DFT results

GGA-PBEsol run on Cs2Sn2Cl5I (Amm2) finished: cell volume (20 atoms) = 715.4 Å³
PET-OMAD-S+D3(BJ) (machine-learned potential) run on chalcopyrite zinc silicon arsenide finished: cell volume (Z = 4) = 331.7 Å³, volume per atom = 20.73 Å³
r²SCAN run on SrCa₃O₄ (strontium calcium oxide) (No. 221) finished: cell volume = 117.7 Å³, number of formula units Z = 1, volume per atom = 14.72 Å³
r²SCAN run on Sr₂ZnO₃ (strontium zinc oxide) (No. 62) finished: cell volume (24 atoms) = 350.3 Å³
HSE run on Ruddlesden-Popper Sr3Fe2O6 (I4/mmm) (remark: not the ground state) finished: cell volume (22 atoms) = 305.8 Å³
r2SCAN+rVV10 run on LaSH (P4/nmm) finished: cell volume (Z = 2) = 108.0 Å³
GGA-PBE run on Pd₆TiGe₃Si₃ (No. 156) (remark: not the ground state) finished: cell volume (13 atoms) = 206.8 Å³
r2SCAN+rVV10 run on Y₆Sb₅Te (No. 12) finished: cell volume = 707.0 Å³, number of formula units Z = 2
GGA-PBEsol run on Cs2LuAgF6 (Fm-3m) finished: cell volume = 756.6 Å³, number of atoms in the cell = 40
PBE0 run on Ag₂BiGaSe₄ (silver bismuth gallium selenide) (No. 82) finished: cell volume = 456.8 Å³, number of formula units Z = 2
GGA-PBEsol run on scandium oxide (Sc₂O₃) (No. 160) finished: cell volume (hexagonal axes, 15 atoms) = 181.0 Å³
GGA-PBEsol run on 2H-gallium arsenide finished: cell volume = 92.05 Å³, number of atoms in the cell = 4
GGA-PBEsol run on W₄CS (No. 119) finished: cell volume = 165.0 Å³, number of formula units Z = 2
HSE run on SbGa₃Se₄Te₂ (No. 8) finished: cell volume (Z = 2) = 608.7 Å³
HSE12+SOC run on intermetallic NiTiAl₂ (No. 156) finished: cell volume = 58.13 Å³, number of formula units Z = 1
MACE-MPA-0 (machine-learned potential) run on CuO (F-43m) finished: cell volume (Z = 4) = 92.80 Å³, volume per atom = 11.60 Å³
r²SCAN run on Tl2NaSmCl6 (Fm-3m) finished: cell volume = 1202 Å³, number of atoms in the cell = 40, volume per atom = 30.06 Å³
r²SCAN run on Cs2BrI (P4/mmm) finished: cell volume = 178.8 Å³, number of formula units Z = 1
r²SCAN run on Rb₂CoMnO₄ (rubidium cobalt manganese oxide) (No. 82) finished: cell volume (Z = 2) = 255.7 Å³
GGA-PBEsol run on aluminum (Al) finished: cell volume (4 atoms) = 64.54 Å³
GGA-PBEsol run on MgHg₄S₅ (magnesium mercury sulfide) (No. 156) finished: cell volume = 497.3 Å³, number of formula units Z = 2
HSE run on Co₃PtGe₄ (cobalt platinum germanide) (No. 12) finished: cell volume (Z = 2) = 219.1 Å³
GGA-PBEsol run on CsCl-type MoTa finished: cell volume (Z = 1) = 32.67 Å³
revPBE+D3 run on Ga₄SnSe₇ (gallium tin selenide) (No. 7) (remark: D3 may have made this false) finished: cell volume (24 atoms) = 619.7 Å³
PET-OMAD-S (machine-learned potential) run on Zn₂SrPSb (No. 156) finished: cell volume (5 atoms) = 115.1 Å³
GGA-PBEsol run on intermetallic WNiIrRh (No. 119) finished: cell volume = 107.1 Å³, number of atoms in the cell = 8
GGA-PBE run on FeCrBAs (No. 31) finished: cell volume = 91.43 Å³, number of formula units Z = 2
HSE run on Ti₇ZrLa₈Sb₈O₄₈ (No. 149) finished: cell volume = 982.8 Å³, number of atoms in the cell = 72
r²SCAN run on silica (SiO₂) (No. 40) finished: cell volume = 363.0 Å³, number of formula units Z = 8, volume per atom = 15.12 Å³
HSE run on tetragonal potassium niobate finished: cell volume = 64.60 Å³, number of atoms in the cell = 5, volume per atom = 12.92 Å³
HSE run on CsInTeO₃BrCl (No. 2) finished: cell volume (16 atoms) = 424.2 Å³
GGA-PBEsol run on ZrLaNO₂ (No. 51) finished: cell volume = 141.7 Å³, number of atoms in the cell = 10, volume per atom = 14.17 Å³